First-principles data

[r2SCAN] PuRb3Cs2O6 (space group C2/m, #12): net magnetization = 0.08 μB per atom